Calculated properties

[r2SCAN] Na6PdF8 (Fm-3m): theoretical energy band gap = 2.26 eV
[PET-MAD-S 1.6 (machine-learned potential)] Ga7 Nb10 (P-31m): ΔEf = -0.39 eV/atom
[r2SCAN+rVV10] C9H7CrNO3 (P-1): Cr quadrupolar coupling constant CQ (absolute value) = 13.3 MHz, highest ν_NQR(Cr) = 6.66 MHz
[r2SCAN] As1 Ge1 Pd3 (Pmc2_1): 4s orbital population per As atom (occupied states) = 1.7, occupied As 4s band centre relative to EF = -11.32 eV, 4p orbital population per As atom (occupied states) = 3.4, occupied As 4p band centre relative to EF = -3.74 eV
[PET-OMAD-S (machine-learned potential)] Hg3PI3 (Pm): volume = 35.3 Å3/atom
[r2SCAN+rVV10] Cr1 P2 Rb1 S2 Se5 (C2): electron effective mass = 6.10 mₑ
[HSE06] zinc-blende SiGe (F-43m), Sn on Ge's site next to interstitial F, an ordered alloy (remark: Sn_Ge(0) can rearrange into a lower defect; F_i(+1) can rearrange into a lower defect; F_i can rearrange into a lower defect): binding energy (energy released on pairing) for Sn(Ge)× + F(i)• ⇌ (Sn(Ge)–F(i))• = 0.06 eV
[r2SCAN] K2Ru(SO4)2·6H2O (P2_1/c): Ru quadrupolar coupling constant CQ (absolute value) = 37.0 MHz, highest ν_NQR(Ru) = 10.7 MHz, electric field gradient Vzz at S = -0.65 ×10²¹ V/m², (Vxx − Vyy)/Vzz at the S site = 0.58, S quadrupolar coupling constant CQ (absolute value) = 1.08 MHz, highest ν_NQR(S) = 0.571 MHz
[PBEsol] Br1 I3 O1 Rb1 Ta1 (P1): theoretical energy band gap = 0.97 eV
[r2SCAN] CsCl-type RhBe: theoretical energy band gap = 0.00 eV
[HSEsol] Fe1 Ta2 (P-3m1), under 2.5 GPa: volume = 14.8 Å3/atom
[r2SCAN shifted to the HSE06 gap] Ba3 Ho4 O9 (R32): long-wavelength refractive index = 1.94, high-frequency dielectric constant = 3.75, 589 nm refractive index = 1.97, birefringence in the long-wavelength limit = 0.026, birefringence value (Δn) at λ = 589 nm = 0.031, Vd = 37
[r2SCAN] Ca2Mg(PO4)2·2H2O (P-1): Mg quadrupolar coupling constant CQ (absolute value) = 8.04 MHz, highest ν_NQR(Mg) = 2.35 MHz, electric field gradient Vzz at P = -1.85 ×10²¹ V/m², (Vxx − Vyy)/Vzz at the P site = 0.45
[r2SCAN] Al5 Fe1 (I4/mcm): net magnetic moment μ = 0.00 Bohr magnetons per atom
[DD-RSH-CAM] ordered In0.25Al0.75P0.5Sb0.5 (P3m1): theoretical widest DOS gap near the Fermi level EF = 0.966 eV, theoretical ε(lowest unoccupied) − ε(highest occupied) = 0.966 eV
[r2SCAN+D3(BJ)] wurtzite-derived Mg2SbN3 (Cmc2_1): mean high-frequency relative permittivity = 4.957, directionally averaged long-wavelength refractive index = 2.226